Simulation summary

HSE06 gives interstitial O in amorphous TeO2 (mean over sites) (remark: this method failed its lab check; a learned potential made the glass) an effective Hubbard correlation energy U of the defect in the -1 charge state of -1.15 eV.